* Al1 Co4 Fe2 Si1 (P4/mmm): PBE unit cell volume (8 atoms) 90.88 Å³, volume per atom 11.36 Å³
* Mo1 Pt1 (Pm$\bar{3}$m): EAM (force field) unit cell volume 31.72 Å³, number of atoms in the cell 2
* Mo1 Pt2 (Immm): SevenNet-l3i5 (machine-learned potential) unit-cell volume (6 atoms) 92.85 Å³, volume per atom 15.47 Å³
* Zr3Pt4P4 (I-42m): r2SCAN+D3(BJ) unit-cell volume (Z = 2) 421.0 Å³
* Co1 Mo1 Ni3 (Cm): MACE-MPA-0 (machine-learned potential) cell volume 116.8 Å³, number of formula units Z 2
* Ga3 La1 Zn1 (I4mm): r2SCAN unit cell volume 198.5 Å³, number of atoms in the cell 10
* N3 Sc2 Zr1 (Immm): r2SCAN cell volume V 139.0 Å³, number of formula units Z 2
* Ag3 O4 Ru1 (P$\bar{1}$): r2SCAN unit-cell volume (64 atoms) 847.4 Å³
* ZrNbO4 (P21): MACE-MPA-0 (machine-learned potential) cell volume 139.6 Å³, number of atoms in the cell 12
* anduoite (RuAs$_{2}$): PBE volume of the conventional unit cell 104.2 Å³, number of atoms in the cell 6
* Co1 Ga6 Ir5 (Cmmm): r2SCAN volume of the unit cell (Z = 2) 325.9 Å³
* In1 K1 Te2 (I$\bar{4}$2d): PBEsol unit-cell volume 621.7 Å³, number of formula units Z 4